Computed values

1. ErPS (space group Pnma, #62): DFT-r2SCAN mean surface energy of the equilibrium shape 0.74 J/m², share of the equilibrium shape on its main form of face 39 %, flatness of the equilibrium shape 1.35, elongation of the equilibrium shape 1.38, sphericity of the equilibrium shape 0.84, formation energy of a 5 nm particle -1.673 eV per atom
2. CuAcSi (space group P6₃/mmc, #194), face: (0 0 1): DFT-PBEsol mean surface energy of the equilibrium shape 1.07 J/m², flatness of the equilibrium shape 1.07, elongation of the equilibrium shape 1, sphericity of the equilibrium shape 0.91, formation energy of a 5 nm particle -0.343 eV per atom, share of the equilibrium shape on {001} 2 %
3. InHf₂B₂ (space group P6̄m2, #187): DFT-r2SCAN mean surface energy of the equilibrium shape 2.11 J/m², share of the equilibrium shape on its main form of face 38 %, flatness of the equilibrium shape 1.16, elongation of the equilibrium shape 1, sphericity of the equilibrium shape 0.95, formation energy of a 5 nm particle -0.535 eV per atom
4. NpOSe (space group P4/nmm, #129), face: (2 1 2): DFT-r2SCAN mean surface energy of the equilibrium shape 0.59 J/m², share of the equilibrium shape on its main form of face 64 %, elongation of the equilibrium shape 1
5. BeSrF₄ (space group I4₁/amd, #141): DFT-r2SCAN mean surface energy of the equilibrium shape 0.52 J/m², share of the equilibrium shape on its main form of face 60 %, flatness of the equilibrium shape 1, elongation of the equilibrium shape 1.85, sphericity of the equilibrium shape 0.85, formation energy of a 5 nm particle -3.836 eV per atom
6. Li2MgO2 (space group P-3m1), face: (0 0 1): DFT-r2SCAN mean surface energy of the equilibrium shape 0.75 J/m², share of the equilibrium shape on its main form of face 62 %, flatness of the equilibrium shape 1.66, elongation of the equilibrium shape 1, sphericity of the equilibrium shape 0.81, formation energy of a 5 nm particle -2.291 eV per atom
7. NdAsO4 (space group I41/amd): DFT-PBEsol mean surface energy of the equilibrium shape 0.73 J/m², share of the equilibrium shape on its main form of face 67 %, flatness of the equilibrium shape 1, elongation of the equilibrium shape 1.86, sphericity of the equilibrium shape 0.83, formation energy of a 5 nm particle -2.301 eV per atom